First-principles data

## cubic GaScN2 in Fd-3m
MACE-MPA-0 (machine-learned potential) results
volume of the conventional unit cell: 678.5 Å³
number of formula units Z: 16

## tetragonal Sn13Pd4Ca7 in P4/m
r²SCAN results
volume of the conventional unit cell: 610.8 Å³
number of formula units Z: 1

## rhombohedral AlSbO3 in R-3
r²SCAN results
volume of the conventional unit cell (hexagonal axes, Z = 6): 443.4 Å³

## cubic V2AlO4 in Fd-3m
MACE-MPA-0 (machine-learned potential) results
volume of the conventional unit cell (Z = 8): 597.2 Å³

## TiV3Pb2Ge2 in P3m1
PBEsol results
volume of the conventional unit cell (8 atoms): 143.8 Å³

## tetragonal Ga4AgSc5 in P4/mmm
r²SCAN results
volume of the conventional unit cell (10 atoms): 189.1 Å³

## K2LiMgH6 in Fm-3m
r²SCAN results
volume of the conventional unit cell: 513.6 Å³
number of atoms in the cell: 40
volume per atom: 12.84 Å³

## monoclinic SnBe2Ag2S5 in Pc
r2SCAN+rVV10 results
volume of the conventional unit cell (40 atoms): 776.0 Å³